compound; symmetry; theory; resistivity times mean free path along worst axis [×10⁻¹⁶ Ω m²]; spin polarisation of current [%]
Ba2PtGa; R3m, no. 160; r2SCAN+rVV10; 69.4; -33